r²SCAN+rVV10 predicts that CoVTe2 (space group P21/c) has a N(EF) with SOC of 0.26 per eV per atom. r²SCAN+rVV10 gives K2ZrTe3 (space group P21/c) a 46 component of the elastic stiffness tensor in Voigt notation of -1.2 GPa. r2SCAN gives Ti2Ir5Si (space group Pbam) a cell volume per atom of 14 A^3/atom. rVV10 gives an isolated sheet of CoCl3 (space group P-31m) (1-layer-thick film) a cleavage energy of 0.3 J/m^2.